{"formula": "La3Pu2Sb3", "sg": "P63/mcm, #193", "xc": "GGA-PBE", "largest atomic moment [μB]": 5.52, "magnetisation [T]": 0.65, "size of the spin polarisation at Fermi level [%]": 46, "lead of parallel spins over the best other order [meV per magnetic atom]": 2}
{"formula": "LiRhVO4", "sg": "Imma, #74", "xc": "r²SCAN", "largest atomic moment [μB]": 0.78, "magnetisation [T]": 0.00, "lead of parallel spins over the best other order [meV per magnetic atom]": -4.3}